First-principles data

| crystal | symmetry | functional | remark | K/G | vl [km/s] | shear-wave speed cs [km/s] | average speed of sound [km/s] | Debye temp. [K] | κph,min [W/(m K)] |
|---|---|---|---|---|---|---|---|---|---|
| V₂Ru₃Ir₃ | P6̄m2, hexagonal | DFT (r2SCAN) | metallic, and in good metals electrons carry most of the heat | 1.87 | 6.09 | 3.40 | 3.79 | 472 | 1.3 |
| AgTi₂Se₄ | P2/m, monoclinic | DFT (r2SCAN) | metallic, and in good metals electrons carry most of the heat | 2.23 | 3.93 | 2.08 | 2.33 | 247 | 0.57 |
| benitoite-type BaSnSi₃O₉ | - | DFT (r2SCAN) | - | 2.16 | 6.83 | 3.65 | 4.08 | 505 | 1.4 |
| Rb₃TeO₄F | P4̄3m, cubic | DFT (r2SCAN) | - | 2.50 | 3.34 | 1.70 | 1.91 | 200 | 0.47 |
| NbV₄Ga | Cmmm, orthorhombic | DFT (r2SCAN) | metallic, and in good metals electrons carry most of the heat | 1.87 | 5.54 | 3.09 | 3.44 | 419 | 1.1 |
| yttrium molybdate (Y₂Mo₃O₁₂) | C2/c, monoclinic | DFT (r2SCAN) | - | 2.29 | 5.10 | 2.68 | 3.00 | 376 | 1.0 |
| ScMgPdPt | F4̄3m, cubic | DFT (r2SCAN) | metallic, and in good metals electrons carry most of the heat | 3.87 | 4.30 | 1.88 | 2.13 | 248 | 0.69 |
| ScCoCuIn | F4̄3m, cubic | DFT (r2SCAN) | metallic, and in good metals electrons carry most of the heat | 1.79 | 5.06 | 2.86 | 3.18 | 376 | 0.95 |
| C2HAg2ClN2S2 | P21/c | r²SCAN+rVV10 | - | 4.09 | 3.11 | 1.34 | 1.51 | 177 | 0.50 |
| manganese carbodiimide (MnCN₂) | R3̄m, rhombohedral | DFT (r2SCAN) | - | 3.20 | 6.50 | 3.05 | 3.44 | 455 | 1.4 |
| Zr₄Al₂CN | P3̄m1, trigonal | DFT (r2SCAN) | metallic, and in good metals electrons carry most of the heat | 1.42 | 7.03 | 4.23 | 4.68 | 543 | 1.3 |
| Sc3CNS | P-3m1 | DFT (r2SCAN) | metallic, and in good metals electrons carry most of the heat | 1.54 | 8.48 | 5.00 | 5.55 | 686 | 1.8 |
| Sc3TiNi8 | R3m | DFT (r2SCAN) | metallic, and in good metals electrons carry most of the heat | 2.11 | 6.27 | 3.38 | 3.77 | 476 | 1.3 |
| TbZrSb | I4/mmm | r²SCAN+rVV10 | metallic, and in good metals electrons carry most of the heat | 1.91 | 4.25 | 2.36 | 2.63 | 267 | 0.58 |
| Sr₂PdRhO₆ | C2/m, monoclinic | DFT (r2SCAN) | - | 2.91 | 6.04 | 2.93 | 3.29 | 425 | 1.2 |
| Ni₃PtO | Pm3̄m, cubic | DFT (r2SCAN) | metallic, and in good metals electrons carry most of the heat | 2.27 | 4.83 | 2.55 | 2.85 | 378 | 1.1 |
| SrNiSi | P21/c | DFT (r2SCAN) | metallic, and in good metals electrons carry most of the heat | 1.77 | 4.51 | 2.56 | 2.85 | 306 | 0.70 |
| Ca₂La₂N₃ | C2/m, monoclinic | DFT (r2SCAN) | - | 1.65 | 5.35 | 3.10 | 3.44 | 376 | 0.87 |
| La2NiGe3 | Fmmm | DFT (r2SCAN) | metallic, and in good metals electrons carry most of the heat | 1.54 | 4.87 | 2.87 | 3.18 | 337 | 0.75 |
| ScFe₂CP | Cmcm, orthorhombic | DFT (r2SCAN) | metallic, and in good metals electrons carry most of the heat | 1.66 | 6.94 | 4.01 | 4.45 | 577 | 1.6 |
| C₁₀H₁₀CdCl₄N₂ | C2/c, monoclinic | r²SCAN+rVV10 | - | 3.10 | 4.16 | 1.98 | 2.22 | 294 | 0.89 |
| Al₅C₃N | P6₃mc, hexagonal | DFT (r2SCAN) | - | 1.42 | 10.6 | 6.39 | 7.07 | 939 | 2.6 |
| calcium arsenate fluoride (Ca₅(AsO₄)₃F) | P1̄, triclinic | DFT (r2SCAN) | - | 2.14 | 5.92 | 3.17 | 3.54 | 445 | 1.2 |
| Zr₂CoIrSb₂ | Pm, monoclinic | DFT (r2SCAN) | - | 1.92 | 5.24 | 2.90 | 3.23 | 355 | 0.84 |